r2SCAN+rVV10 gives Rb3MgCl5 (I4/mcm) an energy above the convex hull of 21 meV atom⁻¹, a cohesive energy of 3.49 eV atom⁻¹ and a ρ_calc of 2.83 g cm⁻³.
r2SCAN+rVV10 predicts that Nb2Se2ICl (Imm2) has an energy above the convex hull of 33 meV atom⁻¹, a cohesive energy of 4.72 eV atom⁻¹, a ρ_calc of 5.79 g cm⁻³ and an energy of formation including the spin-orbit interaction of -1.092 eV atom⁻¹.
r2SCAN+rVV10 predicts that Zr2At3Cl3 (Amm2) has an energy above the convex hull of 29 meV atom⁻¹, a ρ_calc of 5.41 g cm⁻³ and an energy of formation including the spin-orbit interaction of -1.380 eV atom⁻¹.
r2SCAN+rVV10 predicts that CsAuSe (Cmcm) has an energy above the convex hull of 0.0 meV atom⁻¹, a cohesive energy of 3.29 eV atom⁻¹, a ρ_calc of 6.49 g cm⁻³ and an energy of formation including the spin-orbit interaction of -0.842 eV atom⁻¹.